* Ta2O3Cl3 (P4/mmm, No. 123): r²SCAN magnetic moment 0.00 μB per formula unit
* Ga3F8 (Cc, No. 9): r²SCAN magnetic moment 0.00 μB per formula unit
* Ba2Co2CrF12 (P-1, No. 2): PBE+U (remark: another spin order may be lower) magnetic moment 3.99 μB per formula unit
* cubic perovskite CsHgF3 (Pm-3m, No. 221): r2SCAN+rVV10 magnetic moment 0.00 μB per formula unit